Simulation summary

| Formula | Space group | System | Method | Remark | Result |
|---|---|---|---|---|---|
| FeRh$_5$Pt$_6$ | Immm | - | DFT-r2SCAN | - | occupation n_3d per Fe atom 6.4; occupied Fe 3d band center relative to the Fermi level -3.96 eV; occupation n_4d per Rh atom 8.2; occupied Rh 4d band center relative to the Fermi level -2.79 eV; occupation n_5d per Pt atom 8.9; occupied Pt 5d band center relative to the Fermi level -3.87 eV |
| Ir (111)/MgO (001) interface | - | - | r2SCAN+rVV10 with HSE06 band edges | - | n-type Schottky barrier height 4.20 eV |
| Bi2GeO5 | Cmc21 | Sb on Ge's site | DFT-HSE06 | - | ε(+1/-1) − E$_v$ 2.13 eV; E$_c$ − ε(+1/-1) 1.66 eV |
| chalcopyrite Ga$_{0.5}$Al$_{0.5}$As | - | - | r2SCAN shifted to the HSE06 gap | - | RI (long-wavelength limit) 3.05; electronic contribution to the dielectric constant 9.28; refractive index at a wavelength of 589 nm 3.50; birefringence in the long-wavelength limit 0.004; birefringence (λ = 589 nm) 0.006; lowest photon energy with direct absorption coefficient α$_{dir}$ ≥ 1 μm⁻¹ 2.13 eV |
| Tl$_2$SrSnCl$_6$ | R3 | - | DFT-HSE06 | - | calculated minimum direct energy gap 4.00 eV; calculated fundamental gap including spin–orbit effects 3.86 eV; calculated smallest direct gap including spin–orbit coupling (SOC) 3.86 eV |
| NdCuS$_2$ (001) [P2$_1$/c] on ZrO$_2$ (101) [P4$_2$/nmc] | - | - | r2SCAN+rVV10 | - | work of separation W$_{sep}$ 0.97 J m⁻²; d$_{min}$ (film–substrate) 2.20 Å; interface dipole potential step ΔV 0.52 eV |
| BaCaAs | I4/mmm | - | r2SCAN+rVV10 | - | real part of the dielectric constant at a wavelength of 633 nm 8.3; optical dielectric constant (imaginary part, 633 nm) 4.1 |
| rock-salt HfN | Fm-3m | dilute In solute | DFT-r2SCAN | it replaces Hf; with a chemical potential of -1.16 eV for the replaced atom | solution energy referenced to the solute's elemental chemical potential 3.86 eV |